Computed values

- TiHfSSe3 in P3m1: r2SCAN+rVV10 unit-cell volume 138.0 Å³, number of formula units Z 1
- Sc30FeGdTe16Se32 in Pmm2: r2SCAN+rVV10 unit-cell volume 2130 Å³, number of formula units Z 1, volume per atom 26.62 Å³
- AlCu5Mn in P4/mmm: HSE12 (remark: not the ground state) unit-cell volume (7 atoms) 99.45 Å³, volume per atom 14.21 Å³
- In4Sb4Se3S in Cm: r2SCAN+D3(BJ) unit-cell volume 784.9 Å³, number of formula units Z 2
- CoNb2Si3 in Cmmm: PBEsol unit-cell volume 165.7 Å³, number of formula units Z 2
- RaIrNiSe6 in P-6m2: PBEsol unit-cell volume (Z = 1) 228.8 Å³
- ZnInGaTe2Se2 in P1: r2SCAN+rVV10 unit-cell volume (7 atoms) 201.0 Å³
- Ni5AsTeSe in Cmcm: r2SCAN+D3(BJ) unit-cell volume (32 atoms) 484.0 Å³
- CaIrAu in Imma: PET-OMat-S (machine-learned potential) unit-cell volume 235.4 Å³, number of atoms in the cell 12
- Ni2Ge in P6_3/mmc: LDA unit-cell volume 66.52 Å³, number of atoms in the cell 6
- La2LiO3 in Immm: PBEsol unit-cell volume (Z = 2) 167.5 Å³, volume per atom 13.96 Å³
- Sr10Al2ClF25 in Fd-3m: r2SCAN unit-cell volume 4396 Å³, number of atoms in the cell 304
- CrCu3TeSe3 in R3m: PBEsol unit-cell volume (hexagonal axes) 523.7 Å³, number of formula units Z 3
- Ir3BaB2 in P6/mmm: PBE unit-cell volume 86.64 Å³, number of formula units Z 1
- NiTiSi4 in R-3m: PET-OMat-S (machine-learned potential) unit-cell volume (hexagonal axes) 267.2 Å³, number of formula units Z 3
- In5P3AsSb in R3m: GFN1-xTB (tight binding) unit-cell volume (hexagonal axes, 30 atoms) 844.8 Å³
- AlInAgMg in Cm: PBEsol unit-cell volume (8 atoms) 165.4 Å³, volume per atom 20.67 Å³
- ReGaCs2O6 in P-1: r2SCAN unit-cell volume (20 atoms) 430.4 Å³, volume per atom 21.52 Å³
- HgCdSiSe4 in I-4: MACE-MPA-0 (machine-learned potential) unit-cell volume (Z = 2) 388.9 Å³
- Li2O in Pn-3m: WC unit-cell volume 72.47 Å³, number of atoms in the cell 6
- OsRhLi4O6 in C2/m: r2SCAN unit-cell volume 212.6 Å³, number of formula units Z 2
- Au2Pd in C2/m: r2SCAN unit-cell volume 200.3 Å³, number of formula units Z 4
- Ca2Rh in Fm-3m: r2SCAN unit-cell volume 325.4 Å³, number of formula units Z 4
- Cu3O in P42/nnm: r2SCAN unit-cell volume (16 atoms) 193.3 Å³